DFT results

According to r2SCAN+U, FeOF in Pmn2_1, #31 has a CV at 50 K of 6.6 J/(mol K), a CV at 100 K of 24.3 J/(mol K), a CV at 200 K of 48.3 J/(mol K), a CV at 298 K of 59.4 J/(mol K), a CV at 600 K of 70.2 J/(mol K) and a CV at 1000 K of 73.2 J/(mol K).
At the r2SCAN level, Lu6Ge4O17 in P2/c shows a CV at 50 K of 97 J/(mol K), a CV at 100 K of 235 J/(mol K), a CV at 200 K of 413 J/(mol K), a CV at 298 K of 508 J/(mol K), a CV at 600 K of 618 J/(mol K) and a CV at 1000 K of 653 J/(mol K).
According to r2SCAN, BiRhO3 in R3c, #161 has a CV at 50 K of 20.0 J/(mol K), a CV at 100 K of 44.0 J/(mol K), a CV at 200 K of 81.5 J/(mol K), a CV at 298 K of 100.0 J/(mol K), a CV at 600 K of 117.5 J/(mol K) and a CV at 1000 K of 122.0 J/(mol K).
At the r2SCAN level, Li2Ba2US5 in C2/m, #12 shows a CV at 50 K of 67 J/(mol K), a CV at 100 K of 140 J/(mol K), a CV at 200 K of 206 J/(mol K), a CV at 298 K of 227 J/(mol K), a CV at 600 K of 244 J/(mol K) and a CV at 1000 K of 247 J/(mol K).
At the r2SCAN+U level, FeGeMoO6 in P4_2nm, #102 shows a CV at 50 K of 12.6 J/(mol K), a CV at 100 K of 52.2 J/(mol K), a CV at 200 K of 122.4 J/(mol K), a CV at 298 K of 162.9 J/(mol K), a CV at 600 K of 205.2 J/(mol K) and a CV at 1000 K of 216.9 J/(mol K).
At the r2SCAN+U+rVV10 level, MoO(PO4) in P4/n, #85 shows a CV at 50 K of 12.6 J/(mol K), a CV at 100 K of 42.0 J/(mol K), a CV at 200 K of 86.8 J/(mol K), a CV at 298 K of 112.7 J/(mol K), a CV at 600 K of 150.5 J/(mol K) and a CV at 1000 K of 164.5 J/(mol K).
According to r2SCAN, PbFCl-type PrOCl in P4/nmm, #129 has a CV at 50 K of 16.5 J/(mol K), a CV at 100 K of 37.8 J/(mol K), a CV at 200 K of 57.6 J/(mol K), a CV at 298 K of 65.7 J/(mol K), a CV at 600 K of 72.3 J/(mol K) and a CV at 1000 K of 73.8 J/(mol K).
At the r2SCAN level, CuInZrSe3 in Cmcm shows a CV at 50 K of 67.8 J/(mol K), a CV at 100 K of 113.4 J/(mol K), a CV at 200 K of 138.6 J/(mol K), a CV at 298 K of 144.6 J/(mol K), a CV at 600 K of 148.2 J/(mol K) and a CV at 1000 K of 149.4 J/(mol K).
According to r2SCAN, W5Si3 in I4/mcm has a CV at 50 K of 46.4 J/(mol K), a CV at 100 K of 105.6 J/(mol K), a CV at 200 K of 158.4 J/(mol K), a CV at 298 K of 177.6 J/(mol K), a CV at 600 K of 193.6 J/(mol K) and a CV at 1000 K of 197.6 J/(mol K). Experimentally, it has a heat capacity of 43.31 cal/(mol K) (293 K).
At the r2SCAN+U level, La2FeGaO6 in P2_1/c, #14 shows a CV at 50 K of 33 J/(mol K), a CV at 100 K of 89 J/(mol K), a CV at 200 K of 167 J/(mol K), a CV at 298 K of 203 J/(mol K), a CV at 600 K of 236 J/(mol K) and a CV at 1000 K of 244 J/(mol K).
According to r2SCAN+rVV10, Ag2CdSiSe3S in Cm, #8 has a CV at 50 K of 80.8 J/(mol K), a CV at 100 K of 131.2 J/(mol K), a CV at 200 K of 172.0 J/(mol K), a CV at 298 K of 184.8 J/(mol K), a CV at 600 K of 196.0 J/(mol K) and a CV at 1000 K of 198.4 J/(mol K).
At the r2SCAN level, Ca2P2S6 in P2_1/c, #14 shows a CV at 50 K of 52 J/(mol K), a CV at 100 K of 121 J/(mol K), a CV at 200 K of 186 J/(mol K), a CV at 298 K of 213 J/(mol K), a CV at 600 K of 239 J/(mol K) and a CV at 1000 K of 245 J/(mol K).
According to r2SCAN+rVV10, AuIn5Se8 in F-43m, #216 has a CV at 50 K of 150 J/(mol K), a CV at 100 K of 262 J/(mol K), a CV at 200 K of 322 J/(mol K), a CV at 298 K of 336 J/(mol K), a CV at 600 K of 346 J/(mol K) and a CV at 1000 K of 349 J/(mol K).
According to r2SCAN, Sr6YGa(BO3)6 in R-3 has a CV at 50 K of 93 J/(mol K), a CV at 100 K of 256 J/(mol K), a CV at 200 K of 438 J/(mol K), a CV at 298 K of 541 J/(mol K), a CV at 600 K of 691 J/(mol K) and a CV at 1000 K of 752 J/(mol K).
At the r2SCAN level, Sr6Ge5N2 in Pmmn, #59 shows a CV at 50 K of 113 J/(mol K), a CV at 100 K of 217 J/(mol K), a CV at 200 K of 282 J/(mol K), a CV at 298 K of 302 J/(mol K), a CV at 600 K of 317 J/(mol K) and a CV at 1000 K of 322 J/(mol K).
At the r2SCAN+rVV10 level, Ge2O3 in R-3 shows a CV at 50 K of 11.5 J/(mol K), a CV at 100 K of 33.5 J/(mol K), a CV at 200 K of 70.5 J/(mol K), a CV at 298 K of 92.0 J/(mol K), a CV at 600 K of 114.5 J/(mol K) and a CV at 1000 K of 121.0 J/(mol K).